Calculated properties

1. spinel CdCr2S4 (Fd-3m): vdW-DF3-opt2 unit cell volume 1070 Å³, number of formula units Z 8
2. TaGe (F-43m): DFT (r2SCAN) unit cell volume 197.0 Å³, number of formula units Z 4
3. LiOH (No. 129): DFT (LDA) unit cell volume 47.73 Å³, number of atoms in the cell 6
4. CdGa₂O₄ (No. 160): MACE-MPA-0 (machine-learned potential) unit cell volume (hexagonal axes) 524.9 Å³, number of atoms in the cell 42, volume per atom 12.50 Å³
5. MoPdSe₄ (No. 14): SevenNet-l3i5 (machine-learned potential) unit cell volume 243.3 Å³, number of atoms in the cell 12
6. FeGaGe (Fddd): DFT (r2SCAN) unit cell volume (Z = 16) 699.4 Å³
7. Ga2NSb (Pmc21): HSEsol+SOC unit cell volume 145.3 Å³, number of formula units Z 2
8. NaThS2 (R-3m): r2SCAN+rVV10 unit cell volume (hexagonal axes) 281.6 Å³, number of atoms in the cell 12
9. SnP (No. 12): r2SCAN+rVV10 unit cell volume 611.0 Å³, number of atoms in the cell 24, volume per atom 25.46 Å³
10. RbNaCoMnSe₃ (No. 56): DFT (r2SCAN) unit cell volume (56 atoms) 1452 Å³, volume per atom 25.93 Å³
11. SnVO₄ (No. 65): r2SCAN+rVV10 unit cell volume (12 atoms) 130.2 Å³
12. MnFe3PtNi3 (P-4m2): DFT (r2SCAN) unit cell volume 96.73 Å³, number of formula units Z 1